Simulation summary

Crystal; Space group; Functional; Result
GaAl3Y4O12; No. 2; r2SCAN; unit cell volume (20 atoms) 207.9 Å³
In2Zn3N4; No. 194; r2SCAN; "unit cell volume 242.8 Å³; number of formula units Z 2"